At the r2SCAN+rVV10 level, orthorhombic CsGdMnTe3 (Cmcm) shows a nearest neighbours (Mn–Te) of 2.69 Å, a nearest neighbours (Gd–Te) of 3.10 Å and a nearest neighbours (Cs–Te) of 3.81 Å.

According to r2SCAN, tetragonal Gd2MgGe2 (P4/mbm) has a nearest neighbours (Ge–Ge) of 2.53 Å, a nearest neighbours (Mg–Ge) of 2.90 Å and a nearest neighbours (Gd–Ge) of 2.99 Å.